6H-A phase of NiBa₃Sb₂O₉ by r2SCAN+U -> electrons per atom (filled shells, Sb 5p) 1.1, band centre from the valence band top (filled shells, Sb 5p) -4.21 eV, electrons per atom (filled shells, O 2p) 5.2, band centre from the valence band top (filled shells, O 2p) -1.83 eV
IrYSr₃O₆ (R3̄c), at 600 K by r²SCAN -> lattice thermal conductivity within one 100 nm grain (a) 2.0 W/(m K), lattice thermal conductivity within one 100 nm grain (b) 2.0 W/(m K), lattice thermal conductivity within one 100 nm grain (c) 3.3 W/(m K)